First-principles data

At the r2SCAN+rVV10 level, InGaTe2 (space group P4/mmm) (at 3 GPa) shows an electronic density of states near the Fermi level (within about 0.2 eV) of 0.414 states/eV per atom. At the AM05 level, YScAu2Ge2 (space group P3m1, #156) shows an electronic density of states near the Fermi level (within about 0.2 eV) of 0.279 states/eV per atom. According to r²SCAN, TiPt3Au2 (space group Cmmm) has an electronic density of states near the Fermi level (within about 0.2 eV) of 0.456 states/eV per atom. According to r2SCAN+rVV10, Nb5V (space group Cmmm) has an electronic density of states near the Fermi level (within about 0.2 eV) of 1.512 states/eV per atom. At the r²SCAN level, NbV4Rh5 (space group P4/mmm, #123) (under uniaxial strain of -1.2% in the [100] direction) shows an electronic density of states near the Fermi level (within about 0.2 eV) of 1.010 states/eV per atom, a total energy per atom referenced to zero strain of 2.101 meV per atom and a uniaxial stress σ (positive in tension) of -4.271 GPa. At the r²SCAN level, Ta5Nb4 (space group Fmmm, #69) (uniaxial ε_[010] = -2.25%, ε⊥ = 0) shows an electronic density of states near the Fermi level (within about 0.2 eV) of 1.277 states/eV per atom. According to r2SCAN+D3(BJ)-ATM, the (0 0 1) facet of Al5S8 (space group F-43m, #216) (9.8 Å slab) has an electronic density of states near the Fermi level (within about 0.2 eV) of 0.268 states/eV per atom. According to r²SCAN, Ge2Pb5C (space group Pmm2, #25) has an electronic density of states near the Fermi level (within about 0.2 eV) of 0.321 states/eV per atom.